Simulation summary

Task: estimate the r2SCAN+rVV10 shifted to the HSE06 gap result for C6H21BN3P (space group Cc).
Answer: refractive index at 589 nm (along b) 1.60, refractive index at 589 nm (at 6° from c) 1.61 and refractive index at 589 nm (nearly perpendicular to the bc plane) 1.62